DFT results

Within r²SCAN, CuZnZr in P6̄m2 (constrained to the ZrAuCu lattice) (remark: doubtful) is found to have a c-axis ρ_e-ph at 300 K of 31.11 micro-ohm cm and a λ_ep of 0.934.